When (H₃O)₂(N₂O₅)(NO₃)₂ [P1̄, triclinic] is calculated with r2SCAN+rVV10, the ρ is 1.83 g/cc, the E_hull (compound itself excluded from the hull) is 25 meV/atom and the cohesive energy (E_coh) is 3.62 eV per atom.

We ran r2SCAN with spin–orbit coupling on pyrargyrite (Ag₃SbS₃) [R3c, rhombohedral] and found that its ratio of electrical conductivity to relaxation time at 600 K without doping is 0.00010 ×10¹⁸ per Ω m s and its ratio of electrical conductivity to relaxation time at 900 K without doping is 0.0070 ×10¹⁸ per Ω m s.

When Cu₃(SeO₃)₂F₂ [C2/m, monoclinic] is calculated with r2SCAN+rVV10, the calculated Eg is 1.42 eV.

We ran DFT (r2SCAN) on La₂PtAg₃ [Pmm2, orthorhombic] and found that its average volume per atom is 24.3 Å^3/atom.